compound & space group & case & functional & remark & result \\
\hline
Ba$_4$Ga$_2$O$_7$ & P2$_1$/c & - & r2SCAN with the gap of HSE06, with independent particles & - & largest principal refractive index in the long-wavelength limit 1.88; single-oscillator energy E$_0$ 9.8 eV \\
SnTi$_2$Te$_6$ & C2/m & - & DFT (PBEsol) & doubtful & N(E) within ~0.2 eV of E$_F$ 0.486 states/eV per atom \\
MnRuRhSn & F$\bar{4}$3m & - & DFT (r2SCAN) & - & Mn 3d PDOS per atom integrated over occupied states 5.5; manganese 3d band centre (filled states only, Fermi level at zero) -2.98 eV; Ru 4d PDOS per atom integrated over occupied states 7.7; ruthenium 4d band centre (filled states only, Fermi level at zero) -2.27 eV; Rh 4d PDOS per atom integrated over occupied states 8.5; rhodium 4d band centre (filled states only, Fermi level at zero) -2.85 eV \\
tetragonal BaO$_2$ (100) & - & thickness t = 15.1 Å & TASK & doubtful: the result may have an error that comes from the set-up or the analysis & calculated direct band gap 3.193 eV \\
Ag2Ga2SSe3 & C2 & (100) surface, 5.4 Å film & DFT (r2SCAN) & - & surface energy σ 0.72 J m⁻² \\
YNi2Sn2 & I4/mmm & - & DFT (r2SCAN) & - & ρλ along the worst axis 13.1 ×10⁻¹⁶ Ω m² \\
lead(100)/cubic zinc sulfide (100) interface & - & - & r2SCAN+rVV10 with HSE06 band edges & this method failed a lab check: a barrier's change between two metals on one substrate & electron injection barrier 1.72 eV; hole injection barrier 1.69 eV \\
Al2PSb & R3m & -4.5% biaxial strain in the (10-10) plane & DFT (PBEsol) & - & mean atomic volume 23.2 Å³/atom \\
Mg$_{30}$NiCrO$_{32}$ & P4/mmm & - & r2SCAN+U & - & E$_{hull}$ 31 meV/atom; D$_{calc}$ 3.76 g cm⁻³ \\
ZnFeO$_3$ & P$\bar{1}$ & - & hybrid DFT (HSE06) & - & calculated electronic band gap 1.94 eV \\
Pd$_2$GaAs & P2$_1$/c & - & DFT (r2SCAN) & - & mean atomic volume 16.3 Å³/atom \\
FeRhF6 & R-3 & - & r2SCAN+U & - & mean Bader basin volume V$_{Bader}$ of Fe 7.3 Å^3; mean Bader basin volume V$_{Bader}$ of Rh 11.7 Å^3; mean Bader basin volume V$_{Bader}$ of F 13.0 Å^3 \\
LaSc0.25Al0.75O3/PbGe0.75Zr0.25O3 interface, pseudomorphic on LaSc0.25Al0.75O3(001) & - & - & a dielectric-dependent hybrid+SOC & this method failed a lab check: barrier for electrons & conduction-band edge of the second layer above that of the first layer -1.683 eV \\
Ba$_3$Au$_3$Zn$_2$ & Cmcm & - & DFT (r2SCAN) & - & mean atomic volume 29.6 Å³/atom \\
ScHfRh$_2$ & P4/mmm & - & DFT (r2SCAN) & metallic, and in good metals electrons carry most of the heat & ratio of bulk to shear moduli (K/G) 7.29; v$_l$ 4.26 km s⁻¹; S-wave velocity V$_S$ 1.45 km s⁻¹; mean sound speed 1.65 km s⁻¹; Debye characteristic temperature 191 K; κ$_{ph}$,min 0.60 W/(m K) \\
ZnS & P6$_3$mc & (0001) in-plane biaxial strain of +1% & SevenNet-0 (machine-learned potential) & - & energy difference ΔE with respect to the unstrained lattice 1.770 meV/atom; average in-plane normal stress (+ tensile, − compressive) 1.380 GPa \\